- Ca4IrRh3Ag2 [Cm, No. 8]: DFT (r2SCAN) unit-cell volume 422.2 Å³, number of formula units Z 2
- CsBr2 [C2/m, No. 12]: DFT (LDA) unit-cell volume 475.8 Å³, number of atoms in the cell 12
- Ag2AlBSe4 [I-4, No. 82]: DFT (PBEsol) unit-cell volume 340.6 Å³, number of atoms in the cell 16, volume per atom 21.28 Å³
- Y2ZnO4 [C2/m, No. 12]: r²SCANh unit-cell volume (28 atoms) 392.0 Å³
- Cs4ClF3 [Pm-3m, No. 221]: DFT (LDA) unit-cell volume (8 atoms) 234.9 Å³
- LaFe2Si [R-3m, No. 166]: DFT (r2SCAN) unit-cell volume (hexagonal axes, 12 atoms) 226.6 Å³
- Mg2SbN [R-3m, No. 166]: DFT (r2SCAN) unit-cell volume (hexagonal axes) 200.2 Å³, number of formula units Z 3
- In2LuAlS6 [R3, No. 146]: DFT (PBEsol) unit-cell volume (hexagonal axes, Z = 3) 627.9 Å³